Computed values

| Compound | Symmetry | Case | Theory | Result |
|---|---|---|---|---|
| tetragonal Ni2CuIn | P4/mmm | - | DFT-PBEsol | DOS within ~0.2 eV of EF 0.342 states/eV per atom |
| tetragonal PdNiCuSi | I-4m2 | at the lattice parameters of PdNiCuGa | TPSS | DOS within ~0.2 eV of EF 0.528 states/eV per atom; mean Fermi velocity ⟨vF⟩ 5.379 10⁵ m/s; maximum spin magnetic moment on a single atom 0.000 μ_B |
| CaNiGeH | P4/nmm | - | rev-vdW-DF2 | DOS within ~0.2 eV of EF 0.341 states/eV per atom |
| trigonal Ti3Hf3C4 | P3m1 | at the lattice parameters of Ti3V3C4 | DFT (LDA) | DOS within ~0.2 eV of EF 0.275 states/eV per atom |